r2SCAN meta-GGA predicts that FeCo$_2$InN (space group P4/mmm, No. 123) has a magnetic moment of 4.36 μB per formula unit.
DFT (PBEsol) gives Fe$_3$PtNi$_2$ (space group P4/mmm, No. 123) (remark: another spin order may be lower) a magnetic moment of 9.64 μB per formula unit.
MVS gives Sc2MnAgC (space group P4/mmm) a magnetic moment of 0.00 μB per formula unit.
r2SCAN+rVV10 predicts that KGdSiTe$_4$ (space group P2$_1$, No. 4) has a magnetic moment of 7.0 μB per formula unit.
HSE06 hybrid DFT gives behierite (TaBO$_4$) a magnetic moment of 0.00 μB per formula unit.
r2SCAN meta-GGA predicts that Pd$_2$GeSb (space group P2$_1$/m, No. 11) has a magnetic moment of 0.00 μB per formula unit.
WC gives Y$_2$MoO$_2$ (space group I4/mmm, No. 139) (remark: not the ground state) a magnetic moment of 3.84 μB per formula unit.
r2SCAN meta-GGA predicts that LiCo$_2$S$_2$ (space group P4mm, No. 99) has a magnetic moment of 0.00 μB per formula unit.
DFT (PBEsol) predicts that SrCuGe$_3$ (space group I4mm, No. 107) has a magnetic moment of 0.00 μB per formula unit.
r2SCAN+rVV10 predicts that BaMgBi2 (space group P21/m) has a magnetic moment of 0.00 μB per formula unit.
DFT (PBE) gives C4MnY2 (space group Ibam) (remark: other calculations of this phase find no net moment) a magnetic moment of 0.88 μB per formula unit.
DFT (PBE) gives TaNb$_2$Co$_2$Si$_3$ (space group Cmcm, No. 63) a magnetic moment of 0.00 μB per formula unit.
DFT (PBEsol) gives Hf8BC3N4 (space group R-3m) a magnetic moment of 0.00 μB per formula unit.
r2SCAN meta-GGA gives ErOs (space group Pm-3m) (remark: 4f moments left out) a magnetic moment of 0.00 μB per formula unit.
r2SCAN meta-GGA gives Mn$_8$InGa (space group I4/mmm, No. 139) a magnetic moment of 0.22 μB per formula unit.
r2SCAN meta-GGA predicts that ThNi$_8$Si$_5$ (space group I4/mcm, No. 140) has a magnetic moment of 0.00 μB per formula unit.
HSE06 hybrid DFT gives Mn$_5$Hg$_2$S$_6$Se (space group Imm2, No. 44) (remark: not the ground state) a magnetic moment of 25.00 μB per formula unit.
r2SCAN meta-GGA predicts that Pd$_2$Cu$_9$Au$_2$Zn$_3$Sb$_2$ (space group P4mm, No. 99) has a magnetic moment of 0.00 μB per formula unit.
r2SCAN+rVV10 gives RaSrAs$_2$ (space group P6$_3$/mmc, No. 194) a magnetic moment of 0.00 μB per formula unit.
r2SCAN+rVV10 gives Sr$_4$Ga$_8$Ge$_{15}$ (space group I$\bar{4}$2m, No. 121) a magnetic moment of 0.00 μB per formula unit.
r2SCAN meta-GGA predicts that ScIn$_2$O$_2$ (space group P$\bar{3}$m1, No. 164) has a magnetic moment of 0.00 μB per formula unit.
DFT (PBEsol) gives spinel CoGa$_2$O$_4$ (remark: not the ground state) a magnetic moment of 3.00 μB per formula unit.
r2SCAN meta-GGA gives Fe$_5$Rh (space group Cmmm, No. 65) a magnetic moment of 14.86 μB per formula unit.
r2SCAN meta-GGA gives Li2Po (space group Fm-3m) a magnetic moment of 0.00 μB per formula unit.